Computed values

With r2SCAN+U+rVV10, we obtain for MgFe2I8 in C2/m an electron mass (along b) of 2.2 m_e, an electron mass (at 26° from [10−1]) of 10 m_e and an electron mass (at 13° from [101]) of 11 m_e.
Calculations on cadmium (10-10) grown on beryllium telluride (110) with r2SCAN+rVV10 (remark: this method failed a lab check: work of separation) yield a work of separation of 0.433 J/m².